Formula, Space group, Method, Remark, Result
Zr2AlGe, P21/m, r2SCAN, -, elastic constant (C44) 129 GPa; elastic constant (C55) 68.1 GPa; elastic constant (C66) 66.9 GPa; elastic constant (C15) -24.9 GPa; elastic constant (C25) 15.3 GPa; elastic constant (C35) -7.9 GPa
Ca₂Pt₂ZnIn₃, Cm, r2SCAN, -, elastic constant (C46) 1.4 GPa
LaMgPd₄Sb₂, R3̄m, r2SCAN, -, elastic constant (C11) 160 GPa; elastic constant (C12) 103 GPa; elastic constant (C13) 66.1 GPa; elastic constant (C33) 129 GPa; elastic constant (C44) 23.4 GPa; elastic constant (C14) -6.8 GPa
Ag₂AlAsS₄, P1, r2SCAN, -, elastic constant (C45) -0.8 GPa; elastic constant (C46) -4.0 GPa; elastic constant (C56) 3.0 GPa
Hg₂CdZnS₄, I4̄2m, r2SCAN, -, elastic constant (C11) 78.6 GPa; elastic constant (C12) 56.5 GPa; elastic constant (C13) 56.3 GPa; elastic constant (C33) 76.6 GPa; elastic constant (C44) 27.1 GPa; elastic constant (C66) 28.4 GPa
PdO₂, Cmce, r²SCAN+rVV10, elastically unstable, elastic constant (C11) 335 GPa; elastic constant (C12) 91.7 GPa; elastic constant (C13) 43.6 GPa; elastic constant (C22) 311 GPa; elastic constant (C23) 20.3 GPa; elastic constant (C33) 51.0 GPa
KNiPaS₃, Cmcm, r2SCAN, -, elastic constant (C44) 7.4 GPa; elastic constant (C55) 32.2 GPa; elastic constant (C66) 22.4 GPa
Hf₂Ga₂Al₃, C2/m, r2SCAN, -, elastic constant (C11) 267 GPa; elastic constant (C12) 62.5 GPa; elastic constant (C13) 45.8 GPa; elastic constant (C22) 208 GPa; elastic constant (C23) 93.2 GPa; elastic constant (C33) 199 GPa
NaCaSiO₃(OH), P2₁, r2SCAN, -, elastic constant (C11) 129 GPa; elastic constant (C12) 67.9 GPa; elastic constant (C13) 59.8 GPa; elastic constant (C22) 154 GPa; elastic constant (C23) 54.6 GPa; elastic constant (C33) 149 GPa
Mg₆AgIn₂, C2/m, r2SCAN, -, elastic constant (C11) 71.6 GPa; elastic constant (C12) 39.0 GPa; elastic constant (C13) 34.0 GPa; elastic constant (C22) 75.8 GPa; elastic constant (C23) 30.0 GPa; elastic constant (C33) 80.1 GPa
OsOF₃, P2₁2₁2₁, r2SCAN, -, elastic constant (C44) 48.1 GPa; elastic constant (C55) 55.5 GPa; elastic constant (C66) 34.2 GPa
Y₄Zr₃O₁₂, P1̄, r2SCAN, -, elastic constant (C44) 89.3 GPa; elastic constant (C55) 86.0 GPa; elastic constant (C66) 90.5 GPa; elastic constant (C14) -8.5 GPa; elastic constant (C15) 4.1 GPa; elastic constant (C16) -0.4 GPa
CaLaCu2O5, P4/mmm, r2SCAN, -, elastic constant (C11) 327 GPa; elastic constant (C12) 136 GPa; elastic constant (C13) 59.8 GPa; elastic constant (C33) 215 GPa; elastic constant (C44) 55.0 GPa; elastic constant (C66) 115 GPa
YBi₃Cr₄O₁₂, Pm, r²SCAN+U, -, elastic constant (C46) -0.2 GPa
LaPdPtSi₂, P4/nmm, r2SCAN, -, elastic constant (C11) 234 GPa; elastic constant (C12) 76.4 GPa; elastic constant (C13) 115 GPa; elastic constant (C33) 207 GPa; elastic constant (C44) 74.5 GPa; elastic constant (C66) 42.7 GPa
C₅H₆ClN₃O₂, P1̄, r²SCAN+rVV10, -, elastic constant (C45) 4.3 GPa; elastic constant (C46) -0.7 GPa; elastic constant (C56) 0.4 GPa